CoTcO3 (space group R-3), double counting: following, kelvin: 600
functional: r2SCAN+DMFT at 600 K, paramagnetic
E_g (DMFT, paramagnetic): 1.5 eV
largest dynamically screened local magnetic moment along a single axis in the paramagnetic phase (DMFT): 2.82 Bohr magnetons
largest DMFT instantaneous on-site magnetic moment (z component): 2.86 Bohr magnetons

Pt5Cu2Si (space group Pbam)
functional: r2SCAN
absorption cross section per unit volume of a small sphere in water from 400 to 700 nm: 17 μm²/μm³
absorption cross section per unit volume of a small sphere in water from 700 to 1350 nm: 4.0 μm²/μm³

Rb2CeBr6 (space group P2_1/c)
functional: r2SCAN+rVV10
enthalpy of formation: -1.93 eV atom⁻¹

Au7Zn2Al (space group P3m1)
functional: r2SCAN
absorptive part of the interband relative permittivity at 3 eV: 5.4
absorptive part of the interband relative permittivity at 5 eV: 4.2